- BiCaO₆Sb (space group P3̄1c, No. 163), at 300 kelvin: r²SCAN cubic anharmonic force as a percentage of the harmonic force at classical thermal displacements 14, four-phonon percentage of the total scattering rate of heat-carrying phonons 3, percentage contribution of tunneling to thermal conductivity 3
- AlGeRe (space group I4mm, No. 107): r²SCAN size of the Al NMR quadrupolar coupling CQ 6.35 MHz, maximum aluminum nuclear quadrupole resonance (NQR) frequency 1.90 MHz, EFG Vzz (Ge) -1.66 ×10²¹ V/m², asymmetry parameter of the electric field gradient at Ge 0.00, size of the Ge NMR quadrupolar coupling CQ 7.88 MHz, maximum germanium nuclear quadrupole resonance (NQR) frequency 1.31 MHz